Computed values

With r2SCAN, we obtain for HfCoRhCu (space group Pmmm) an electrons per atom (filled shells, Cu 3d) of 9.6 and a band centre from the Fermi level (filled shells, Cu 3d) of -3.48 eV.
Calculations on Sc2FeAl3 (space group P63/mmc) with r2SCAN yield an electrons per atom (filled shells, Sc 3d) of 1.8, a band centre from the Fermi level (filled shells, Sc 3d) of -1.59 eV, an electrons per atom (filled shells, Fe 3d) of 6.7, a band centre from the Fermi level (filled shells, Fe 3d) of -2.48 eV, an electrons per atom (filled shells, Al 3p) of 2.6 and a band centre from the Fermi level (filled shells, Al 3p) of -3.12 eV.
Calculations on orthorhombic LaCoGe<sub>2</sub> (space group Cmcm) with r2SCAN yield an electrons per atom (filled shells, Ge 4s) of 1.4, a band centre from the Fermi level (filled shells, Ge 4s) of -8.68 eV, an electrons per atom (filled shells, Ge 4p) of 2.8 and a band centre from the Fermi level (filled shells, Ge 4p) of -2.97 eV.
Calculations on rhombohedral Sn<sub>2</sub>(SO<sub>4</sub>)<sub>3</sub> (space group R-3) with r2SCAN yield an electrons per atom (filled shells, Sn 5s) of 1.2, a band centre from the valence band top (filled shells, Sn 5s) of -4.38 eV, an electrons per atom (filled shells, Sn 5p) of 0.9, a band centre from the valence band top (filled shells, Sn 5p) of -6.31 eV, an electrons per atom (filled shells, S 3p) of 1.2 and a band centre from the valence band top (filled shells, S 3p) of -6.91 eV.
With r2SCAN, we obtain for monoclinic AgZn<sub>8</sub>Ga<sub>2</sub> (space group C2/m) an electrons per atom (filled shells, Ag 4d) of 9.8, a band centre from the Fermi level (filled shells, Ag 4d) of -5.61 eV, an electrons per atom (filled shells, Zn 3d) of 10, a band centre from the Fermi level (filled shells, Zn 3d) of -7.87 eV, an electrons per atom (filled shells, Ga 4s) of 1.5 and a band centre from the Fermi level (filled shells, Ga 4s) of -6.42 eV.
Calculations on orthorhombic TiTaB<sub>2</sub> (space group Amm2) with r2SCAN yield an electrons per atom (filled shells, Ti 3d) of 2.8, a band centre from the Fermi level (filled shells, Ti 3d) of -2.00 eV, an electrons per atom (filled shells, Ta 5d) of 3.9, a band centre from the Fermi level (filled shells, Ta 5d) of -2.76 eV, an electrons per atom (filled shells, B 2p) of 2.6 and a band centre from the Fermi level (filled shells, B 2p) of -3.94 eV.
With r2SCAN, we obtain for tetragonal Sr<sub>2</sub>Pd<sub>3</sub>Al<sub>4</sub>Ge (space group P-4m2) an electrons per atom (filled shells, Ge 4p) of 3.1 and a band centre from the Fermi level (filled shells, Ge 4p) of -3.40 eV.
Calculations on hexagonal MnPdGe (space group P-62m) with r2SCAN yield an electrons per atom (filled shells, Mn 3d) of 5.5, a band centre from the Fermi level (filled shells, Mn 3d) of -3.28 eV, an electrons per atom (filled shells, Pd 4d) of 9.3, a band centre from the Fermi level (filled shells, Pd 4d) of -3.96 eV, an electrons per atom (filled shells, Ge 4s) of 1.5 and a band centre from the Fermi level (filled shells, Ge 4s) of -9.49 eV.